First-principles data

## Co3InSnS2 (space group R-3m)
r2SCAN meta-GGA results
nearest neighbours (Co–S): 2.13 Å
nearest neighbours (Co–In): 2.67 Å
nearest neighbours (Co–Sn): 2.68 Å

## NbCo3B2 (space group P6/mmm)
r2SCAN meta-GGA results
nearest neighbours (Co–B): 2.01 Å
nearest neighbours (Nb–B): 2.77 Å

## TiFe2Pt9 (space group P4/mmm)
r2SCAN meta-GGA results
nearest neighbours (Fe–Pt): 2.72 Å
nearest neighbours (Pt–Pt): 2.75 Å
nearest neighbours (Ti–Pt): 2.75 Å

## SrFePuN3 (space group P21/m)
r2SCAN meta-GGA results
nearest neighbours (Fe–N): 1.89 Å
nearest neighbours (Pu–N): 2.24 Å
nearest neighbours (Sr–N): 2.66 Å

## K2UZr2Te6 (space group C2/m)
r2SCAN+rVV10 results
nearest neighbours (Zr–Te): 2.94 Å
nearest neighbours (U–Te): 3.10 Å
nearest neighbours (K–Te): 3.43 Å

## Li2CaThCl8 (space group P-1)
r2SCAN+rVV10 results
nearest neighbours (Li–Cl): 2.32 Å
nearest neighbours (Th–Cl): 2.65 Å
nearest neighbours (Ca–Cl): 2.67 Å

## CsKVCl6 (space group Cm)
r2SCAN+U+rVV10 results
nearest neighbours (V–Cl): 2.31 Å
nearest neighbours (K–Cl): 3.31 Å
nearest neighbours (Cs–Cl): 3.44 Å

## Mn2Si2O7 (space group C2/m)
r2SCAN+U results
nearest neighbours (Si–O): 1.59 Å
nearest neighbours (Mn–O): 1.88 Å

## Ac2Au3Al4Ge (space group P-4m2)
r2SCAN meta-GGA results
nearest neighbours (Au–Al): 2.57 Å
nearest neighbours (Al–Ge): 2.64 Å
nearest neighbours (Ac–Al): 3.45 Å

## MoPt2Ge2Si (space group Pmc21)
r2SCAN meta-GGA results
nearest neighbours (Pt–Si): 2.45 Å
nearest neighbours (Pt–Ge): 2.47 Å
nearest neighbours (Mo–Ge): 2.58 Å

## VW2Cr (space group P4/mmm)
r2SCAN meta-GGA results
nearest neighbours (W–Cr): 2.62 Å
nearest neighbours (V–W): 2.65 Å

## LaYP2 (space group R-3m)
r2SCAN+rVV10 results
nearest neighbours (Y–P): 2.88 Å
nearest neighbours (La–P): 2.98 Å

## BaSr3I8 (space group R-3m)
r2SCAN+rVV10 results
nearest neighbours (Sr–I): 3.28 Å
nearest neighbours (Ba–I): 3.42 Å

## C15H13FO2 (space group P-1)
r2SCAN+rVV10 results
nearest neighbours (H–O): 0.98 Å
nearest neighbours (C–H): 1.08 Å
nearest neighbours (C–O): 1.22 Å
nearest neighbours (C–C): 1.39 Å
nearest neighbours (C–F): 1.41 Å

## Y2Mn2GeSiC (space group Cm)
r2SCAN meta-GGA results
nearest neighbours (Mn–C): 1.89 Å
nearest neighbours (Mn–Si): 2.42 Å
nearest neighbours (Mn–Ge): 2.48 Å
nearest neighbours (Y–C): 2.56 Å

## Rb2KAg3As2 (space group R-3m)
r2SCAN+rVV10 results
nearest neighbours (Ag–As): 2.55 Å
nearest neighbours (Rb–As): 3.38 Å
nearest neighbours (Rb–K): 3.87 Å

## PtAuGa2 (space group Pmc21)
r2SCAN meta-GGA results
nearest neighbours (Pt–Ga): 2.50 Å
nearest neighbours (Au–Ga): 2.60 Å

## FrMgVF6 (space group Imma)
r2SCAN+U results
nearest neighbours (V–F): 1.91 Å
nearest neighbours (Mg–F): 1.94 Å
nearest neighbours (Fr–F): 3.13 Å

## Rb2AgCuBr5 (space group Cmc21)
r2SCAN+U+rVV10 results
nearest neighbours (Cu–Br): 2.38 Å
nearest neighbours (Ag–Br): 2.74 Å
nearest neighbours (Rb–Br): 3.30 Å

## Sr2ZnNbO6 (space group P21/c)
r2SCAN meta-GGA results
nearest neighbours (Nb–O): 1.97 Å
nearest neighbours (Zn–O): 2.04 Å
nearest neighbours (Sr–O): 2.56 Å

## La4AsSe2S (space group P2/m)
r2SCAN+rVV10 results
nearest neighbours (La–S): 2.96 Å
nearest neighbours (La–As): 2.99 Å
nearest neighbours (La–Se): 3.06 Å

## bismuth orthoarsenate (space group Cmcm)
r2SCAN meta-GGA results
nearest neighbours (As–O): 1.68 Å
nearest neighbours (Bi–O): 2.35 Å

## Ba2Ca2Bi3 (space group C2/m)
r2SCAN+rVV10 results
nearest neighbours (Bi–Bi): 3.04 Å
nearest neighbours (Ca–Bi): 3.10 Å
nearest neighbours (Ba–Bi): 3.52 Å

## K6ICl5 (space group C2/m)
r2SCAN+rVV10 results
nearest neighbours (K–Cl): 3.03 Å
nearest neighbours (K–I): 3.35 Å

## Cu2Au4AlSb (space group R-3m)
r2SCAN meta-GGA results
nearest neighbours (Au–Al): 2.67 Å
nearest neighbours (Cu–Au): 2.67 Å
nearest neighbours (Au–Sb): 2.93 Å

## lutetium carbodiimide (space group R32)
r2SCAN meta-GGA results
nearest neighbours (C–N): 1.22 Å
nearest neighbours (Lu–N): 2.27 Å

## NaBa2YTe4 (space group P2/m)
r2SCAN+rVV10 results
nearest neighbours (Y–Te): 3.10 Å
nearest neighbours (Na–Te): 3.21 Å
nearest neighbours (Ba–Te): 3.40 Å

## LaCu4Al (space group P-6m2)
r2SCAN meta-GGA results
nearest neighbours (Cu–Cu): 2.51 Å
nearest neighbours (Cu–Al): 2.52 Å
nearest neighbours (La–Cu): 3.07 Å

## Mg4IrAu3 (space group P4/mmm)
r2SCAN meta-GGA results
nearest neighbours (Mg–Ir): 2.69 Å
nearest neighbours (Mg–Au): 2.82 Å

## Co3Ir7 (space group C2/m)
r2SCAN meta-GGA results
nearest neighbours (Co–Ir): 2.61 Å
nearest neighbours (Ir–Ir): 2.63 Å

## Na2Ag2PuTe4 (space group C2/m)
r2SCAN+rVV10 results
nearest neighbours (Ag–Te): 2.80 Å
nearest neighbours (Pu–Te): 3.07 Å
nearest neighbours (Na–Te): 3.21 Å

## Pt3Ag7 (space group Amm2)
r2SCAN meta-GGA results
nearest neighbours (Pt–Ag): 2.81 Å
nearest neighbours (Pt–Pt): 2.81 Å
nearest neighbours (Ag–Ag): 2.82 Å